Computed values

When Sc on Ti's site in CaSc2TiO6 in R3 (in the growth that favours it most) is calculated with r2SCAN with HSE06 band edges (remark: further charges may be stable), the E_form at the VBM (q = +1) is 1.37 eV, the E_form at the VBM (q = 0) is 1.24 eV and the E_form at the VBM (q = -1) is 2.21 eV. When an oxygen substitutional on arsenic in rhombohedral CdAlAsSe in R3m (Δμ at the growth limit of lowest defect ΔHf) is calculated with r2SCAN+rVV10 with HSE06 band edges, the E_form at the VBM (q = +1) is 2.21 eV, the E_form at the VBM (q = 0) is 3.43 eV and the E_form at the VBM (q = -1) is 4.35 eV. When trigonal Cu₃Co₄O₇ in P3̄m1 is calculated with r2SCAN+U, the theoretical density is 6.32 g/cm^3 and the energy above the convex hull of competing phases is 36 meV per atom. We ran SCAN on trigonal SrLaCu₂As₂ in P3̄m1 and found that its average DOS within approximately ±0.2 eV of the Fermi level is 0.316 states/eV per atom.